Simulation summary

strontium zinc oxide(101) slab in Pnma, no. 62
functional: r2SCAN
surface energy: 0.92 J/m2

Ag2CdGeTeS3 in Cm, (111) surface
functional: r2SCAN+rVV10
surface energy: 0.47 J/m2

Au2Pd2V(110) slab in I4/mmm, no. 139, 7.8 Å thin film
functional: HSE06
remark: doubtful: it includes the strain energy of another functional's geometry
surface energy: 1.34 J/m2

B4ErW(120) slab in Pbam, no. 55
functional: r2SCAN
surface energy: 2.76 J/m2

cotunnite-type calcium hydride(100) slab, H-terminated, with H and Ca beneath
functional: r2SCAN
surface energy: 0.62 J/m2

La3Ag2Zn in P4/mmm, (110) surface, 10.6 Å film
functional: r2SCAN+SOC
remark: doubtful: it includes the strain energy of another functional's geometry
surface energy: 0.84 J/m2

Mn2Fe3Ge in P63/mmc, (10-11) surface
functional: r2SCAN
surface energy: 1.76 J/m2

Ca23NaO32Sn4(001) slab in Cmmm, no. 65
functional: r2SCAN
surface energy: 0.78 J/m2

Ru2SnU2(100) slab in P4/mbm, no. 127, 3.7 Å thin film
functional: PBEsol+SOC
remark: doubtful: it includes the strain energy of another functional's geometry
surface energy: 1.91 J/m2

MgP2Sn(001) slab in I-42d, no. 122
functional: r2SCAN
surface energy: 0.86 J/m2

Gd2Rh2Hg in P4/mbm, (110) surface
functional: r2SCAN+rVV10
surface energy: 1.49 J/m2

HgS2Ti(0001) slab in P63/mmc, no. 194
functional: r2SCAN
remark: perhaps lowered by a distortion
surface energy: 0.18 J/m2

B9Br8N9Ni4(11-20) slab in P3m1, no. 156
functional: r2SCAN+rVV10
surface energy: 1.70 J/m2

KTe3W3(32-50) slab in P63/m, no. 176
functional: r2SCAN+rVV10
surface energy: 0.33 J/m2

CrSbS3 in Pnma, (001) surface, 6.3 Å film
functional: r2SCAN
surface energy: 0.16 J/m2

yttrium orthoaluminate(100) slab in Cmcm, no. 63, terminated by 2 O, with Y beneath
functional: r2SCAN
surface energy: 1.14 J/m2